Simulation summary

Calculations on Sc₂Ti₂N₃ [C2/m] with r2SCAN yield a ΔH_f of -1.83 eV per atom.

With r2SCAN, we obtain for BaPd₄In₄ [I4/m] a magnitude of C_Q(Pd) of 130 MHz, a highest pure quadrupole resonance frequency of palladium of 39.0 MHz, an indium electric field gradient (V_zz) of 8.13 ×10²¹ V/m², a quadrupole asymmetry parameter for indium of 0.08, a magnitude of C_Q(In) of 152 MHz and a highest pure quadrupole resonance frequency of indium of 25.3 MHz.

Calculations on a V_{Te} center in Ag₂CdSiTeSe₃ [Cm] (in the growth that favours it most) with r2SCAN+rVV10 with HSE06 band edges yield an E_form at the VBM (q = +2) of 1.46 eV, an E_form at the VBM (q = +1) of 1.80 eV, an E_form at the VBM (q = 0) of 1.54 eV, an E_form at the VBM (q = -1) of 2.57 eV and an E_form at the VBM (q = -2) of 3.65 eV.

Calculations on Cr₂NiRh₆ [Fmmm] with r2SCAN yield a ΔH_f of -0.07 eV per atom.

With r2SCAN, we obtain for BaSr₂CaCu [P4/mmm] a bulk modulus K of 17 GPa.

Calculations on the LiI(100) (Fm-3m)/InGaAs₂(100) (P-4m2) [zincblende (110)] interface, coincidence cell 3 with r2SCAN+rVV10 with HSE06 band edges yield a valence band offset E_v(LiI) − E_v(InGaAs₂) of -1.57 eV and a conduction band offset E_c(LiI) − E_c(InGaAs₂) of 2.84 eV.

Calculations on BaCaCuSi₃ [Fmmm] with r2SCAN yield a barium electric field gradient (V_zz) of -4.17 ×10²¹ V/m², a quadrupole asymmetry parameter for barium of 0.93, a magnitude of C_Q(Ba) of 23.8 MHz, a highest pure quadrupole resonance frequency of barium of 13.5 MHz, a calcium electric field gradient (V_zz) of -0.63 ×10²¹ V/m² and a quadrupole asymmetry parameter for calcium of 0.27.

Calculations on SrYMg₄Pt₂ [Amm2] with PBEsol yield an electronic DOS in a window of about ±0.2 eV centered on the Fermi energy of 0.574 states/eV per atom.